First-principles data

r2SCAN meta-GGA run on Mg0.267Hf0.733Rh (space group Pm-3m), randomly substituted solid solution (remark: The cell didn't keep the structure that is given, since it was strained by 5%, so its values are those of a distorted form) finished: mean bond length dav(Hf–Rh) = 2.78 Å, mean bond length dav(Mg–Rh) = 2.83 Å
r2SCAN meta-GGA run on Bi0.5Gd1.5Sn2O7 (space group Fd-3m), randomly substituted solid solution (remark: The cell didn't keep the structure that is given, since the atoms of one kind of site moved 0.09 Å together, so its values are those of a distorted form) finished: mean bond length dav(Gd–O) = 2.47 Å, mean bond length dav(Bi–O) = 2.53 Å